Calculated properties

Calculations on the Sn_{Bi} defect in triclinic AgBi₃O₂(PO₄)₂ (space group P1) (site 1a at 0.18 0.59 0.07) with r²SCAN with HSE06 band edges yield an emission width at 300 K (electron capture at charge 0) of 0.66 eV.
Calculations on Sr2IrPd3Sn4 (space group P-4m2) with DFT (r2SCAN) yield a reflectance (450 nm) of 47 %, a reflectance (550 nm) of 58 %, a reflectance (633 nm) of 66 % and a reflectance (650 nm) of 67 %.